r2SCAN+U and HSE06 run on Cr3WP6O24 (P1, triclinic) (remark: signs depend on the cell's orientation) finished: piezoelectric matrix element e11 (stress-charge form) = 0.56 C/m2, piezoelectric matrix element e12 (stress-charge form) = -0.16 C/m2, piezoelectric matrix element e13 (stress-charge form) = -0.16 C/m2, piezoelectric matrix element e14 (stress-charge form) = -0.44 C/m2, piezoelectric matrix element e15 (stress-charge form) = -0.29 C/m2, piezoelectric matrix element e16 (stress-charge form) = 0.04 C/m2
r²SCAN run on CsSiB3O7 (Pna2_1, orthorhombic) (remark: signs depend on the cell's orientation) finished: piezoelectric matrix element e15 (stress-charge form) = -0.04 C/m2, piezoelectric matrix element e24 (stress-charge form) = -0.03 C/m2, piezoelectric matrix element e31 (stress-charge form) = -0.02 C/m2, piezoelectric matrix element e32 (stress-charge form) = 0.00 C/m2, piezoelectric matrix element e33 (stress-charge form) = 0.12 C/m2
r2SCAN+U and HSE06 run on NiSrF4 (Cmc2_1, orthorhombic) (remark: signs depend on the cell's orientation) finished: piezoelectric matrix element e15 (stress-charge form) = 0.05 C/m2, piezoelectric matrix element e24 (stress-charge form) = 1.22 C/m2, piezoelectric matrix element e31 (stress-charge form) = 0.02 C/m2, piezoelectric matrix element e32 (stress-charge form) = 0.01 C/m2, piezoelectric matrix element e33 (stress-charge form) = -0.34 C/m2
r2SCAN+rVV10 and r2SCAN run on gold(I) cyanide (AuCN) (P6mm, hexagonal) (remark: signs depend on the cell's orientation) finished: piezoelectric matrix element e15 (stress-charge form) = -0.05 C/m2, piezoelectric matrix element e31 (stress-charge form) = -0.05 C/m2, piezoelectric matrix element e33 (stress-charge form) = 0.92 C/m2
r²SCAN run on LaBS3 (Pna21) (remark: signs depend on the cell's orientation) finished: piezoelectric matrix element e15 (stress-charge form) = -0.33 C/m2, piezoelectric matrix element e24 (stress-charge form) = -0.11 C/m2, piezoelectric matrix element e31 (stress-charge form) = -0.21 C/m2, piezoelectric matrix element e32 (stress-charge form) = -0.16 C/m2, piezoelectric matrix element e33 (stress-charge form) = 0.06 C/m2
r2SCAN+rVV10 and r2SCAN run on CuH10C10P2O2I (C2, monoclinic) (remark: signs depend on the cell's orientation) finished: piezoelectric matrix element e14 (stress-charge form) = 0.01 C/m2, piezoelectric matrix element e16 (stress-charge form) = -0.09 C/m2, piezoelectric matrix element e21 (stress-charge form) = -0.04 C/m2, piezoelectric matrix element e22 (stress-charge form) = -0.06 C/m2, piezoelectric matrix element e23 (stress-charge form) = -0.03 C/m2, piezoelectric matrix element e25 (stress-charge form) = 0.02 C/m2
r²SCAN run on ZnAlON (Pmc21) (remark: signs depend on the cell's orientation) finished: piezoelectric matrix element e15 (stress-charge form) = -0.13 C/m2, piezoelectric matrix element e24 (stress-charge form) = -0.52 C/m2, piezoelectric matrix element e31 (stress-charge form) = -0.31 C/m2, piezoelectric matrix element e32 (stress-charge form) = -0.25 C/m2, piezoelectric matrix element e33 (stress-charge form) = 1.43 C/m2
r²SCAN run on orthorhombic κ-gallium oxide (remark: signs depend on the cell's orientation) finished: piezoelectric matrix element e15 (stress-charge form) = 0.80 C/m2, piezoelectric matrix element e24 (stress-charge form) = 0.23 C/m2, piezoelectric matrix element e31 (stress-charge form) = 0.09 C/m2, piezoelectric matrix element e32 (stress-charge form) = -0.42 C/m2, piezoelectric matrix element e33 (stress-charge form) = 0.90 C/m2
r2SCAN+rVV10 and r2SCAN run on C5H12CdCl3N (Cc, monoclinic) (remark: signs depend on the cell's orientation) finished: piezoelectric matrix element e31 (stress-charge form) = -0.02 C/m2, piezoelectric matrix element e32 (stress-charge form) = 0.01 C/m2, piezoelectric matrix element e33 (stress-charge form) = -0.13 C/m2, piezoelectric matrix element e35 (stress-charge form) = -0.04 C/m2
r²SCAN run on ordered Zr0.5Ti0.5O2 (P1, triclinic) (remark: signs depend on the cell's orientation) finished: piezoelectric matrix element e31 (stress-charge form) = -0.45 C/m2, piezoelectric matrix element e32 (stress-charge form) = -0.51 C/m2, piezoelectric matrix element e33 (stress-charge form) = -0.18 C/m2, piezoelectric matrix element e34 (stress-charge form) = -0.05 C/m2, piezoelectric matrix element e35 (stress-charge form) = -0.08 C/m2, piezoelectric matrix element e36 (stress-charge form) = 0.35 C/m2
r²SCAN run on Ga2Sr2SiO7 (P2_1, monoclinic) (remark: signs depend on the cell's orientation) finished: piezoelectric matrix element e14 (stress-charge form) = -0.01 C/m2, piezoelectric matrix element e16 (stress-charge form) = -0.02 C/m2, piezoelectric matrix element e21 (stress-charge form) = -0.08 C/m2, piezoelectric matrix element e22 (stress-charge form) = -0.06 C/m2, piezoelectric matrix element e23 (stress-charge form) = 0.00 C/m2, piezoelectric matrix element e25 (stress-charge form) = 0.12 C/m2
r²SCAN run on Y13Lu3O24 (P1, triclinic) (remark: signs depend on the cell's orientation) finished: piezoelectric matrix element e21 (stress-charge form) = -0.01 C/m2, piezoelectric matrix element e22 (stress-charge form) = -0.03 C/m2, piezoelectric matrix element e23 (stress-charge form) = 0.01 C/m2, piezoelectric matrix element e24 (stress-charge form) = 0.01 C/m2, piezoelectric matrix element e25 (stress-charge form) = 0.01 C/m2, piezoelectric matrix element e26 (stress-charge form) = 0.01 C/m2
r²SCAN run on gallium phosphide (GaP) (remark: signs depend on the cell's orientation) finished: piezoelectric matrix element e14 (stress-charge form) = -0.14 C/m2; vs expt.: piezoelectric coefficient e14 = -0.1 C/m² (single crystal, approximate, indirect measurement via resonance model, electro-optic acoustic resonance)
r2SCAN+rVV10 and r2SCAN run on 3R-molybdenum diselenide (R3m, rhombohedral) (remark: signs depend on the cell's orientation) finished: piezoelectric matrix element e15 (stress-charge form) = 0.04 C/m2, piezoelectric matrix element e22 (stress-charge form) = -0.54 C/m2, piezoelectric matrix element e31 (stress-charge form) = 0.00 C/m2, piezoelectric matrix element e33 (stress-charge form) = 0.09 C/m2
r2SCAN+rVV10 and r2SCAN run on thallium arsenic selenide (Tl3AsSe3) (R3m, rhombohedral) (remark: signs depend on the cell's orientation) finished: piezoelectric matrix element e15 (stress-charge form) = 0.25 C/m2, piezoelectric matrix element e22 (stress-charge form) = -0.07 C/m2, piezoelectric matrix element e31 (stress-charge form) = 0.05 C/m2, piezoelectric matrix element e33 (stress-charge form) = 0.82 C/m2
r²SCAN run on AlLiAs2O7 (C2, monoclinic) (remark: signs depend on the cell's orientation) finished: piezoelectric matrix element e34 (stress-charge form) = 1.23 C/m2, piezoelectric matrix element e36 (stress-charge form) = -0.68 C/m2
r²SCAN run on GaPOSe3 (P1, triclinic) (remark: signs depend on the cell's orientation) finished: piezoelectric matrix element e31 (stress-charge form) = 0.09 C/m2, piezoelectric matrix element e32 (stress-charge form) = -0.14 C/m2, piezoelectric matrix element e33 (stress-charge form) = -0.07 C/m2, piezoelectric matrix element e34 (stress-charge form) = -0.02 C/m2, piezoelectric matrix element e35 (stress-charge form) = 0.05 C/m2, piezoelectric matrix element e36 (stress-charge form) = 0.11 C/m2
r2SCAN+rVV10 and r2SCAN run on AgMg2InSe4 (Cm) (remark: signs depend on the cell's orientation) finished: piezoelectric matrix element e11 (stress-charge form) = 0.28 C/m2, piezoelectric matrix element e12 (stress-charge form) = -0.09 C/m2, piezoelectric matrix element e13 (stress-charge form) = 0.08 C/m2, piezoelectric matrix element e15 (stress-charge form) = 0.30 C/m2, piezoelectric matrix element e24 (stress-charge form) = -0.06 C/m2, piezoelectric matrix element e26 (stress-charge form) = -0.10 C/m2
r²SCAN run on BiLa2O5 (C2, monoclinic) (remark: signs depend on the cell's orientation) finished: piezoelectric matrix element e34 (stress-charge form) = -0.10 C/m2, piezoelectric matrix element e36 (stress-charge form) = 0.19 C/m2
r2SCAN+U and HSE06 run on NiAl2O4 (P4122) (remark: signs depend on the cell's orientation) finished: piezoelectric matrix element e14 (stress-charge form) = 0.03 C/m2
r²SCAN run on GaZnAgS3 (Cm, monoclinic) (remark: signs depend on the cell's orientation) finished: piezoelectric matrix element e11 (stress-charge form) = -0.20 C/m2, piezoelectric matrix element e12 (stress-charge form) = 0.03 C/m2, piezoelectric matrix element e13 (stress-charge form) = 0.19 C/m2, piezoelectric matrix element e15 (stress-charge form) = 0.10 C/m2, piezoelectric matrix element e24 (stress-charge form) = -0.08 C/m2, piezoelectric matrix element e26 (stress-charge form) = 0.01 C/m2
r2SCAN+U and HSE06 run on V5CoO12 (P1, triclinic) (remark: signs depend on the cell's orientation) finished: piezoelectric matrix element e21 (stress-charge form) = 0.12 C/m2, piezoelectric matrix element e22 (stress-charge form) = 0.59 C/m2, piezoelectric matrix element e23 (stress-charge form) = 0.03 C/m2, piezoelectric matrix element e24 (stress-charge form) = -0.08 C/m2, piezoelectric matrix element e25 (stress-charge form) = 0.04 C/m2, piezoelectric matrix element e26 (stress-charge form) = 0.18 C/m2
r²SCAN run on InLa5S8 (I-4, tetragonal) (remark: signs depend on the cell's orientation) finished: piezoelectric matrix element e14 (stress-charge form) = -0.56 C/m2, piezoelectric matrix element e15 (stress-charge form) = -0.54 C/m2, piezoelectric matrix element e31 (stress-charge form) = -0.04 C/m2, piezoelectric matrix element e36 (stress-charge form) = -0.39 C/m2